Calculated properties

DFT-PBE run on Sr₂AlPaO₆ (I4/m) finished: total magnetic moment per formula unit = 0.00 μB
DFT-PBEsol run on FePt3 (I4/mmm) finished: total magnetic moment per formula unit = 3.76 μB
r2SCAN+U run on Co2O(PO4) (I41/amd) finished: total magnetic moment per formula unit = 0.00 μB
DFT-PBE run on barium nickel tantalate (P-3m1) finished: total magnetic moment per formula unit = 0.00 μB
r2SCANh run on SrCaTa₂Nb₂O₁₂ (P2₁) finished: total magnetic moment per formula unit = 0.00 μB
r2SCAN+U run on Mg2NiNb2O8 (C2/c) finished: total magnetic moment per formula unit = 2.00 μB
DFT-PBE run on LiVF3 (R-3) finished: total magnetic moment per formula unit = 0.00 μB
PBE+U run on MnFeO₃ (C2) finished: total magnetic moment per formula unit = 0.00 μB
vdW-DF3-opt2 run on KV₄O₁₀ (Cmcm) finished: total magnetic moment per formula unit = 0.00 μB
DFT (r2SCAN) run on Li₂BaF₄ (P2) finished: total magnetic moment per formula unit = 0.00 μB
vdW-DF-cx run on Hf₂Pb₂C (R-3m) finished: total magnetic moment per formula unit = 0.00 μB
DFT (r2SCAN) run on La₂Ni₂O₅ (C2/c) finished: total magnetic moment per formula unit = 0.00 μB
PBEsol+U run on HfVSe₄ (P2₁/c) (remark: another spin order may be lower) finished: total magnetic moment per formula unit = 1.18 μB
DFT-PBE run on Mn₂NiAl (Pmma) finished: total magnetic moment per formula unit = 0.00 μB
DFT (r2SCAN) run on Zr₉C (C2/m) finished: total magnetic moment per formula unit = 0.00 μB
DFT (r2SCAN) run on K2Mg2(SO4)3 (P213) finished: total magnetic moment per formula unit = 0.00 μB